compound, symmetry, system, theory, remark, result
HfFe₅, F4̄3m, at 2.5 GPa, PBEsol+DMFT, -, long-time d-shell moment in the paramagnet (maximum over sites) 2.477 μ_B; largest unscreened (instantaneous) d-shell local moment 2.739 μ_B
Ca₅MgTe₆, C2/m, interstitial tellurium, r2SCAN+rVV10 with HSE06 band edges, further charges may be stable, ZPL energy for electron capture by the +1 charge state 1.90 eV; reorganisation energy λ for electron capture by a centre of charge +1 0.57 eV; vertical emission energy for radiative electron capture by the +1 state 1.33 eV; 300 K emission peak width (FWHM) for capture of a CBM electron by the +1 charge state 0.41 eV